First-principles data

1. hexagonal MoP, S as a dilute alloying solute: DFT-r2SCAN (remark: it replaces P) enthalpy of dissolution per solute atom at saturation 0.59 eV, volume change of the host lattice 0.0 Å³ per solute atom
2. epsilon-Ni₃N, dilute point defect Y_Ni: DFT-r2SCAN enthalpy of dissolution per solute atom at saturation 3.31 eV, volume change of the host lattice 13.2 Å³ per solute atom
3. KSbO3-type La₃Ir₃O₁₁, Mo as a dilute alloying solute: DFT-r2SCAN (remark: it replaces Ir) enthalpy of dissolution per solute atom at saturation 1.20 eV, volume change of the host lattice 1.3 Å³ per solute atom
4. B1 TiC, Au as a dilute alloying solute: DFT-r2SCAN (remark: it replaces C) enthalpy of dissolution per solute atom at saturation 3.98 eV, volume change of the host lattice 17.6 Å³ per solute atom, vacancy–solute binding energy at the most strongly binding neighbor site -0.02 eV
5. Pd₃S (space group Cmcm, no. 63), In as a dilute alloying solute: DFT-r2SCAN (remark: it replaces Pd) enthalpy of dissolution per solute atom at saturation 1.45 eV, volume change of the host lattice 6.0 Å³ per solute atom
6. orthorhombic NiGe, Ta as a dilute alloying solute: DFT-r2SCAN (remark: it replaces Ni) enthalpy of dissolution per solute atom at saturation 1.87 eV, volume change of the host lattice 11.1 Å³ per solute atom
7. NiBi (space group Cmcm), dilute P solute: DFT-r2SCAN (remark: it replaces Bi) enthalpy of dissolution per solute atom at saturation 1.12 eV, volume change of the host lattice -2.9 Å³ per solute atom
8. L12 Ni₃Pt (space group Pm3̄m, no. 221), Ru as a dilute alloying solute: DFT-r2SCAN (remark: it replaces Pt) enthalpy of dissolution per solute atom at saturation 0.43 eV, volume change of the host lattice -0.3 Å³ per solute atom, solute magnetic moment 1.6 μ_B
9. MnGe (space group P2₁3, no. 198), Ta as a dilute alloying solute: DFT-r2SCAN (remark: it replaces Mn) enthalpy of dissolution per solute atom at saturation 0.30 eV, volume change of the host lattice 9.0 Å³ per solute atom
10. antiperovskite Mn₃SnN, Cu as a dilute alloying solute: DFT-r2SCAN (remark: it replaces Sn) enthalpy of dissolution per solute atom at saturation 0.70 eV, volume change of the host lattice -9.1 Å³ per solute atom